Within r²SCAN, B2MgNi3 (P6422, No. 181) is found to have a hyperbolic spectral bandwidth Δ(ħω) of 0.00 eV and a mean imaginary part of the interband dielectric function from 800 to 2500 nm of 42.

RbSn2(PO4)3 (R-3) was studied in r²SCAN, where its B equals 57.8 GPa.

Within r2SCAN+rVV10, CoSi(100) (P213) on top of Ir2P(100) (Fm-3m) is found to have a work of separation W_sep of 4.72 J m⁻², a shortest interatomic distance across the interface of 2.26 Å and a V_CPD of -0.51 eV.

CTlZr2 MAX phase was studied in HSE06+SOC, where its electrical conductivity per relaxation time σ/τ of the undoped material at 300 K equals 340 ×10¹⁸ per Ω m s, its electrical conductivity per relaxation time σ/τ of the undoped material at 600 K equals 330 ×10¹⁸ per Ω m s and its electrical conductivity per relaxation time σ/τ of the undoped material at 900 K equals 330 ×10¹⁸ per Ω m s.

scheelite O4SrW was studied in HSE, where its computed band gap equals 6.06 eV.

Within r²SCAN, AsCu3S (P21/m, No. 11) is found to have an EFG Vzz (As) of 3.05 ×10²¹ V/m², an EFG asymmetry parameter η at the As site of 0.37, a size of the As NMR quadrupolar coupling CQ of 22.9 MHz, a position of the highest-frequency peak in the arsenic NQR spectrum of 11.7 MHz, an EFG Vzz (S) of 2.87 ×10²¹ V/m² and an EFG asymmetry parameter η at the S site of 0.30.

Within r²SCAN, BeSiAsP (I212121) is found to have a bulk modulus K of 91 GPa.

GeMgS3 (P21/c, No. 14) was studied in r2SCAN+rVV10, where its shear modulus G equals 12.3 GPa, its elastic modulus (E) equals 30.4 GPa, its ν equals 0.24, its ρ equals 2.64 g/cm³, its B equals 15.1 GPa and its universal anisotropy index (5G_V/GR + KV/KR − 6) equals 4.4.